Simulation summary

crystal  space group  functional  remark  result
Ga₅Bi  #65  r2SCAN meta-GGA  -  unit cell volume (12 atoms) 252.2 Å³
CsNaMnAs₂O₆  #14  r2SCAN+U  -  unit cell volume (44 atoms) 814.4 Å³
Ba₃Bi₂  #148  r2SCAN meta-GGA  -  cell volume (hexagonal axes) 2113 Å³; number of formula units Z 9
SiC (carborundum)  #166  LAK  -  unit cell volume (hexagonal axes) 132.7 Å³; number of atoms in the cell 12; volume per atom 11.06 Å³
ZnY₂ScN  #123  r2SCAN+D3(BJ)-ATM  -  cell volume V 99.27 Å³; number of formula units Z 1; volume per atom 19.85 Å³
LiScSe₂  #74  DFT-LDA  -  cell volume V (Z = 4) 305.8 Å³
MoGe  P213  MACE-MPA-0 (machine-learned potential)  -  unit-cell volume (Z = 4) 125.2 Å³; volume per atom 15.66 Å³
InSb (indium(III) antimonide)  #87  r2SCAN meta-GGA  -  volume of the unit cell (Z = 8) 449.5 Å³
Ti₄Si₃Ge  #65  r2SCAN+SOC  -  volume of the unit cell 237.0 Å³; number of formula units Z 2; volume per atom 14.81 Å³
Y₄As₃Sb  #65  PET-OMat-S (machine-learned potential)  -  unit cell volume 416.4 Å³; number of atoms in the cell 16
Ag₃Ga₄  #38  DFT (PBEsol)  -  volume of the conventional unit cell 241.2 Å³; number of atoms in the cell 14; volume per atom 17.23 Å³
SrCaAl₂O₅  #8  rigid-ion Morse (force field)  -  volume of the unit cell 428.2 Å³; number of atoms in the cell 36
wurtzite mercuric telluride  #186  DFT (PBEsol)  -  unit cell volume (Z = 2) 138.5 Å³; volume per atom 34.63 Å³
Co₂AgNi₆Cu₆  #42  r2SCAN meta-GGA  -  cell volume V (60 atoms) 683.4 Å³
YB6  Pm-3m  BLYP  -  cell volume (Z = 1) 70.01 Å³
EuMg₂Pd  #63  r2SCAN meta-GGA  -  unit cell volume (16 atoms) 379.8 Å³
TiCuSn  #186  DFT (PBE)  -  conventional cell volume 102.8 Å³; number of atoms in the cell 6; volume per atom 17.13 Å³
Mg7Pb  P-6m2  r2SCAN meta-GGA  -  conventional cell volume (Z = 1) 184.3 Å³; volume per atom 23.03 Å³
Hf₂ZrIn₃  #65  OFR2  -  cell volume V (Z = 2) 252.3 Å³
Zn₂Cd₂STe₃  #5  r2SCAN meta-GGA  -  unit-cell volume 465.4 Å³; number of formula units Z 2
LaPtPdAu  #47  PET-OMAD-S (machine-learned potential)  -  unit-cell volume 76.56 Å³; number of formula units Z 1
alpha-Na2B4O7  P-1  PET-MAD (a learned potential that was trained on r2SCAN), at its own relaxed structure and not DFT's  -  unit-cell volume 581.4 Å³; number of formula units Z 4
Na2ZnP2O7  P21/c  r2SCAN meta-GGA  -  cell volume (48 atoms) 627.4 Å³
MoWMnAl  F-43m  r2SCAN meta-GGA  doubtful  unit cell volume (16 atoms) 241.7 Å³